At the revPBE level, intermetallic Pd2Co3 (space group R-3m) (remark: another spin order may be lower) shows a total magnetic moment per formula unit of 6.04 μB.

At the TASK level, WVSTe3 (space group P3m1) (remark: another spin order may be lower) shows a total magnetic moment per formula unit of 1.04 μB.

According to r2SCAN, intermetallic BaSr2 (space group Cmcm) has a total magnetic moment per formula unit of 0.10 μB.

At the r²SCAN+rVV10 level, Sc4SbAs3 (space group Pm-3m) shows a total magnetic moment per formula unit of 0.00 μB.

According to AM05, La-4310 (La4Ni3O10) (space group Cmce) has a total magnetic moment per formula unit of 0.00 μB.

According to PBEsol, intermetallic TiCo4Ni4 (space group I4/mmm) (remark: another spin order may be lower) has a total magnetic moment per formula unit of 6.63 μB.

According to WC, the lanthanum titanium aluminum oxide La3TiAl2O9 (space group Cmmm) (remark: another spin order may be lower) has a total magnetic moment per formula unit of 0.96 μB.

At the r2SCAN level, Ba7Al4Ge9 (space group Fmm2) shows a total magnetic moment per formula unit of 0.00 μB.

According to r²SCAN+rVV10, the thallium manganese selenide TlMn2Se4 (space group P2/m) has a total magnetic moment per formula unit of 7.0 μB.

At the optB88-vdW level, intermetallic Mn5Ga (space group Cmmm) (remark: other calculations of this phase find no net moment) shows a total magnetic moment per formula unit of 3.41 μB.

At the r²SCAN+U level, the sodium manganese vanadium oxide NaMnVO4 (space group Pnma) shows a total magnetic moment per formula unit of 0.00 μB.

At the r²SCAN+rVV10 level, the chromium zirconium selenide Cr2ZrSe5 (space group Cmc2_1) shows a total magnetic moment per formula unit of 6.0 μB.

At the r²SCAN+rVV10 level, Na3TaTe4 (space group P-43m) shows a total magnetic moment per formula unit of 0.00 μB.

At the r2SCAN level, the scandium zinc antimonide Sc5Zn2Sb (space group I4/mcm) shows a total magnetic moment per formula unit of 0.00 μB.

At the r²SCAN+D4 level, H2AsIO4 (space group P2/c) shows a total magnetic moment per formula unit of 0.00 μB.

At the PBE level, intermetallic TiCo (space group Pm-3m) (remark: not the ground state; doubtful) shows a total magnetic moment per formula unit of 0.87 μB.